Simulation summary

r2SCAN gives tetragonal NbRu<sub>4</sub>V<sub>3</sub> (P4/mmm) a formation energy per atom of -0.32 eV per atom.

r2SCAN+rVV10 predicts that a face-centered cubic palladium (111)/trigonal SrMg<sub>2</sub>Sb<sub>2</sub> (0001) junction has a minimum atom–atom distance between film and substrate of 2.58 Å and an interface dipole barrier of 2.00 eV.

the Boltzmann equation for a metal (on r2SCAN's electron-phonon coupling, with PBEsol's spin-orbit correction) predicts that CaPdSn2 (Cmcm) has an electron λ<sub>mfp</sub> (300 K, r2SCAN, any SOC correction applied) of 9.4 nm, a phonon contribution to the electrical resistivity at 300 K at the r2SCAN level, with any spin-orbit coupling (SOC) correction included of 20.85 uOhm cm, a r2SCAN square-wire resistivity ρ (w = 8 nm, T = 300 K, any SOC correction included) of 31.1 uOhm cm, an electron momentum relaxation time at 300 K (Drude model) of 10.9 fs, a ρ<sub>max</sub>/ρ<sub>min</sub> over directions (r2SCAN, SOC-corrected where applicable) of 1.24 and a lowest principal value of ρ<sub>e</sub>-ph at 300 K from r2SCAN with any correction for spin-orbit interaction of 18.51 uOhm cm.

r2SCAN gives the neutral germanium vacancy (V<sub>Ge</sub>) in orthorhombic Ge<sub>4</sub>La<sub>3</sub>Li<sub>4</sub> (Immm) (site 4i at 0 0 0.21, Ge-rich) a formation energy of 1.91 eV.